{"formula": "O3SiSn", "sg": "#148", "xc": "PBEsol", "unit cell volume (hexagonal axes, 30 atoms) [Å³]": 404.1}
{"formula": "CdMgTe2", "sg": "#115", "xc": "PET-MAD-S 1.6 (machine-learned potential)", "volume of the conventional unit cell [Å³]": 137.6, "number of formula units Z": 1, "volume per atom [Å³]": 34.40}